Calculated properties

BaGdCuTe2Se in Cmcm by DFT-r2SCAN → density 6.47 g/cc, ΔE vs. competing phases 1 meV/atom, cohesion energy 4.42 eV atom⁻¹